formula; symmetry; functional; result
K7Na3Zn4Ge4S17; P-43m; DFT-HSE06; "unit-cell volume 907.5 Å³; number of atoms in the cell 35"
InGaAlN3; P3m1, No. 156; RPBE; unit-cell volume (6 atoms) 77.73 Å³
Zn2As2S; P2221; r2SCAN+rVV10; unit-cell volume (10 atoms) 222.5 Å³
MgCuInS3; Cm; DFT-r2SCAN; unit-cell volume (12 atoms) 260.6 Å³